{"formula": "Hf4GaN2", "sg": "Cmcm", "xc": "r2SCAN", "avg. Bader vol. (Hf) [Å3]": 14.3, "avg. Bader vol. (Ga) [Å3]": 22.5, "avg. Bader vol. (N) [Å3]": 12.4}
{"formula": "monoclinic SnMoF6", "sg": "No. 12", "xc": "r²SCAN+U", "frequency-pressure slope of the highest phonon mode [cm-1/GPa]": 3.3, "Grüneisen constant of the highest-frequency vibration": 0.06, "lowest mode Grüneisen parameter γi, excluding modes below 50 cm-1": -0.6, "B [GPa]": 10}
{"formula": "monoclinic Y4O2I3Br", "sg": "No. 8", "xc": "rev-vdW-DF2", "density of states N(E) averaged over approximately EF ± 0.4 eV [states/eV per atom]": 0.530, "enthalpy of mixing ΔH_mix from the C2/m end members Y2OBr2 and Y2OI2 [meV atom⁻¹]": 2.887}
{"formula": "rhombohedral In(OH)3", "sg": "No. 148", "xc": "r2SCAN", "mean Bader effective charge QB of In [e]": 2.03, "mean Bader effective charge QB of O [e]": -1.29, "mean Bader effective charge QB of H [e]": 0.61}
{"formula": "rhombohedral Bi2Se3", "sg": "No. 166", "case": "T/K = 300", "xc": "r²SCAN+rVV10", "phonon thermal conductivity [W/(m·K)]": 2.1, "lattice contribution to thermal conductivity in the isotopically pure limit [W/(m·K)]": 2.1, "κph with boundary scattering for 100 nm grains [W/(m·K)]": 1.4, "lattice component of thermal diffusivity [mm²/s]": 1.5, "isochoric volumetric heat capacity [MJ/(m³ K)]": 1.39, "heat-capacity-weighted phonon–phonon linewidth in per cent of frequency": 3.6, "experiment": "thermal conductivity 0.024 W/(cm K), or 2.4 W/(m K) (298 K, lattice part)"}
{"formula": "cubic C(111) with a SrGeTeO6(11-22) overlayer, fit 2", "xc": "r²SCAN+rVV10", "closest atomic contact across the interface [Å]": 1.35}
{"formula": "monoclinic Ba2Ag2CuZnF14", "sg": "No. 15", "xc": "r2SCAN", "calculated bandgap energy [eV]": 0.2}
{"formula": "orthorhombic TiAuZnGa", "sg": "No. 47", "xc": "vdW-DF", "lowest optical phonon frequency at Γ (imaginary shown as negative) [cm⁻¹]": 66.36}
{"formula": "rhombohedral Pb4As3", "sg": "No. 166", "xc": "optB86b-vdW", "formation enthalpy [eV per atom]": 0.0}
{"formula": "gamma-Ca3(PO4)2", "case": "(0001) slab, top layer Ca, then 3 O", "xc": "r2SCAN", "surface formation energy [J m⁻²]": 0.8}
{"formula": "trigonal HfZr2O6", "sg": "No. 162", "xc": "MACE-MPA-0+D3(BJ) (machine-learned potential)", "K0 [GPa]": 201}
{"formula": "monoclinic HgTl2SnI4", "sg": "No. 12", "case": "(010) slab, thickness t = 4.6 Å", "xc": "HSE06", "calculated bandgap energy [eV]": 3.0}
{"formula": "ZnPtAsO6", "sg": "P-31c", "case": "(10-12) surface, ending in 2 O over O", "xc": "r2SCAN", "surface formation energy [J m⁻²]": 0.9}
{"formula": "cubic WMo3", "sg": "No. 225", "xc": "r2SCAN", "calculated bandgap energy [eV]": 0.0}
{"formula": "trigonal CsNaWF6", "sg": "No. 163", "xc": "r²SCAN+U", "energy separation to the next valence band of the same spin [eV]": 0.00}
{"formula": "tetragonal MgHfRh4Zn2", "sg": "No. 123", "xc": "PBEsol+DMFT", "calculated bandgap energy [eV]": 0.0}
{"formula": "amorphous Zr33.33O66.67", "case": "Tl incorporated on the Zr site (Tl_Zr), site-to-site average", "xc": "HSE06", "remark": "this method missed its lab check; a learned potential made the glass", "Et − EV, vertical transition 0 → -1 [eV]": 2.72, "vertical defect level below Ec, charge state 0 to -1 [eV]": 2.49, "Et − EV, vertical transition -1 → 0 [eV]": 0.16, "vertical defect level below Ec, charge state -1 to 0 [eV]": 5.09, "Et − EV, vertical transition -1 → -2 [eV]": 5.04, "vertical defect level below Ec, charge state -1 to -2 [eV]": 0.17}
{"formula": "BeGeN2", "sg": "I-42d", "xc": "r²SCAN for the defects, against the other code's G0W0 band edges", "p-type doping limit above the G0W0 VBM [eV]": 1.63, "depth of the n-type pinning level below the G₀W₀ quasiparticle CBM [eV]": 1.32}
{"formula": "rhombohedral Tl3ThSb3Se8", "sg": "No. 166", "xc": "r²SCAN+rVV10", "number of 5s electrons per antimony atom in filled states": 1.9, "mean energy of the filled antimony 5s states measured from the valence band edge [eV]": -8.43, "number of 5p electrons per antimony atom in filled states": 2.4, "number of 4p electrons per selenium atom in filled states": 4.5, "mean energy of the filled selenium 4p states measured from the valence band edge [eV]": -2.64}
{"formula": "monoclinic ZrRh2Pt8", "sg": "No. 12", "xc": "r2SCAN", "formation enthalpy [eV per atom]": -0.4}
{"formula": "monoclinic Al2PAs", "sg": "No. 12", "xc": "PBEsol", "remark": "without LO-TO splitting", "highest optical phonon frequency at Γ [cm⁻¹]": 455}
{"formula": "orthorhombic Lu(CO3)(OH)", "sg": "No. 19", "xc": "HSE06", "calculated bandgap energy [eV]": 7.3}
{"formula": "A-La2O3", "case": "interstitial O (O_i)", "xc": "HSE06", "ZPL energy for electron capture by the +1 charge state [eV]": 4.73, "relaxation energy for electron capture in charge state +1 [eV]": 1.22, "emission maximum assuming radiative electron capture by a center of charge +1 [eV]": 3.51, "photoluminescence linewidth at 300 K for recombination of a conduction-band electron with the defect in charge state +1 [eV]": 0.85}
{"formula": "orthorhombic Pd6Au5Zn", "sg": "No. 65", "xc": "r2SCAN", "unscreened plasma frequency [eV]": 5.49, "root-mean-square Fermi velocity [×10⁵ m/s]": 7.77, "resistivity–mean free path product (ρλ) [×10⁻¹⁶ Ω m²]": 14.4, "min. plasma freq. [eV]": 5.45, "ωp,max [eV]": 5.54, "best-axis ρλ [×10⁻¹⁶ Ω m²]": 14.1}